Crystal  Space group  Method  Result
PtRhTe2  Amm2  r²SCAN  mean Bader basin volume (Pt) 22.6 Å³; mean Bader basin volume (Rh) 19.6 Å³; mean Bader basin volume (Te) 24.7 Å³
ZrCuAu  P-6m2  r²SCAN  mean Bader basin volume (Zr) 14.3 Å³; mean Bader basin volume (Cu) 14.8 Å³; mean Bader basin volume (Au) 21.7 Å³
Pt3Si  P4/mbm  r²SCAN  mean Bader basin volume (Pt) 16.8 Å³; mean Bader basin volume (Si) 8.6 Å³
La2PdCu  P21/m  r²SCAN  mean Bader basin volume (La) 24.9 Å³; mean Bader basin volume (Pd) 28.4 Å³; mean Bader basin volume (Cu) 23.7 Å³
LiUBr5  C2/c  r2SCAN+U  mean Bader basin volume (Li) 4.0 Å³; mean Bader basin volume (U) 20.4 Å³; mean Bader basin volume (Br) 43.0 Å³
Y6CoCu5  Immm  r²SCAN  mean Bader basin volume (Y) 16.6 Å³; mean Bader basin volume (Co) 24.7 Å³; mean Bader basin volume (Cu) 24.6 Å³
HfZrPd2Sn2  Pm  r²SCAN  mean Bader basin volume (Hf) 15.5 Å³; mean Bader basin volume (Zr) 15.5 Å³; mean Bader basin volume (Pd) 23.2 Å³; mean Bader basin volume (Sn) 25.0 Å³
CuNb2Te4  Pm  r²SCAN  mean Bader basin volume (Cu) 16.5 Å³; mean Bader basin volume (Nb) 15.9 Å³; mean Bader basin volume (Te) 31.6 Å³
SrMg2Au2In  P-3m1  r²SCAN  mean Bader basin volume (Sr) 20.7 Å³; mean Bader basin volume (Mg) 7.4 Å³; mean Bader basin volume (Au) 39.6 Å³; mean Bader basin volume (In) 25.9 Å³
PdAuS2  R-3m  r²SCAN  mean Bader basin volume (Pd) 14.7 Å³; mean Bader basin volume (Au) 27.0 Å³; mean Bader basin volume (S) 19.4 Å³
Y2Ni2Pt  Immm  r²SCAN  mean Bader basin volume (Y) 15.2 Å³; mean Bader basin volume (Ni) 17.0 Å³; mean Bader basin volume (Pt) 26.2 Å³
BaPdAl3  Cmcm  r²SCAN  mean Bader basin volume (Ba) 25.5 Å³; mean Bader basin volume (Pd) 31.2 Å³; mean Bader basin volume (Al) 18.3 Å³
AgCoSe4  P2/m  r²SCAN  mean Bader basin volume (Co) 10.6 Å³; mean Bader basin volume (Ag) 18.9 Å³; mean Bader basin volume (Se) 23.7 Å³
Pb3O4  Pbam  r²SCAN  mean Bader basin volume (Pb) 20.9 Å³; mean Bader basin volume (O) 14.2 Å³
BaY2O4  Pnma  r²SCAN  mean Bader basin volume (Ba) 22.4 Å³; mean Bader basin volume (Y) 12.6 Å³; mean Bader basin volume (O) 15.4 Å³
Ag7Au2  P-31m  r²SCAN  mean Bader basin volume (Ag) 16.8 Å³; mean Bader basin volume (Au) 19.3 Å³
Pt6Cu5Si  Immm  r²SCAN  mean Bader basin volume (Pt) 17.1 Å³; mean Bader basin volume (Cu) 10.1 Å³; mean Bader basin volume (Si) 8.1 Å³
Ca3Rh4Sn4  I-43m  r²SCAN  mean Bader basin volume (Ca) 15.7 Å³; mean Bader basin volume (Rh) 23.4 Å³; mean Bader basin volume (Sn) 28.4 Å³
Ba4FePu3O12  P-1  r2SCAN+U  mean Bader basin volume (Ba) 23.5 Å³; mean Bader basin volume (Fe) 8.4 Å³; mean Bader basin volume (Pu) 14.9 Å³; mean Bader basin volume (O) 14.2 Å³
Y6CuS5  C2/m  r²SCAN  mean Bader basin volume (Y) 15.5 Å³; mean Bader basin volume (Cu) 29.4 Å³; mean Bader basin volume (S) 27.2 Å³
Zr6VGa2  P-62m  r²SCAN  mean Bader basin volume (Zr) 18.4 Å³; mean Bader basin volume (V) 24.1 Å³; mean Bader basin volume (Ga) 26.2 Å³
Ni3PdTe8  C2/m  r2SCAN+rVV10  mean Bader basin volume (Ni) 12.3 Å³; mean Bader basin volume (Pd) 17.4 Å³; mean Bader basin volume (Te) 29.8 Å³
Li2BaGeTeS3  Cm  r2SCAN+rVV10  mean Bader basin volume (Li) 4.1 Å³; mean Bader basin volume (Ba) 26.9 Å³; mean Bader basin volume (Ge) 13.9 Å³; mean Bader basin volume (Te) 46.0 Å³; mean Bader basin volume (S) 33.6 Å³
TiAg2  P4/nmm  r²SCAN  mean Bader basin volume (Ti) 14.1 Å³; mean Bader basin volume (Ag) 18.4 Å³